AlBiO₃ (C2/m)
functional: HSE06
unit-cell volume: 243.7 Å³
number of formula units Z: 4

TiZr2N (Immm)
functional: HSE06
volume of the conventional unit cell: 133.5 Å³
number of atoms in the cell: 8

Cu₂Al₇ (P3̄1m)
functional: r2SCAN
unit cell volume: 133.6 Å³
number of atoms in the cell: 9

Mo2N3 (C2/m)
functional: r2SCAN
cell volume (Z = 8): 398.8 Å³

TiSi₂O₆ (C2)
functional: PBEsol
unit cell volume (18 atoms): 265.6 Å³
volume per atom: 14.75 Å³

InGaAlN3 (P3m1)
functional: PBEsol
volume of the conventional unit cell (Z = 1): 74.26 Å³

Rb2Au6SnSi (R3m)
functional: PBEsol
cell volume V (hexagonal axes): 744.4 Å³
number of formula units Z: 3
volume per atom: 24.81 Å³

Bi2O2S (Pnnm)
functional: HSE06
unit cell volume (Z = 2): 178.9 Å³
volume per atom: 17.89 Å³

ScNi2CuAu2 (Cm)
functional: r2SCAN
conventional cell volume: 174.0 Å³
number of formula units Z: 2
volume per atom: 14.50 Å³

half-Heusler HfIrBi (F4̄3m)
functional: r2SCANh
unit cell volume: 260.5 Å³
number of formula units Z: 4

Pd5Sn (C2/m)
functional: PBEsol
volume of the conventional unit cell (12 atoms): 183.1 Å³

Sr2CuPdCl8 (Fmmm)
functional: LDA
remark: not the ground state; doubtful
volume of the unit cell: 1103 Å³
number of formula units Z: 4
volume per atom: 22.97 Å³